{"formula": "BaBePuN3", "sg": "#11", "xc": "DFT (r2SCAN)", "modulus of the beryllium nuclear quadrupole coupling e²Qq/h [MHz]": 0.714, "highest pure quadrupole resonance frequency of beryllium [MHz]": 0.357}
{"formula": "Al4AsSe3", "sg": "I4/mmm", "xc": "SevenNet-0 (machine-learned potential)", "lowest ω_opt(Γ) (< 0 if imaginary) [cm-1]": -25.05}
{"formula": "Tl3La3NpS8", "sg": "#166", "case": "237Np Mössbauer effect", "xc": "r²SCAN+rVV10", "δ(Np) relative to NpAl2 [mm/s]": -3}
{"formula": "BeMgSi2P4", "sg": "I-4", "xc": "DFT (PBEsol)", "remark": "without LO-TO splitting", "highest-frequency Γ mode without LO–TO splitting [cm-1]": 524}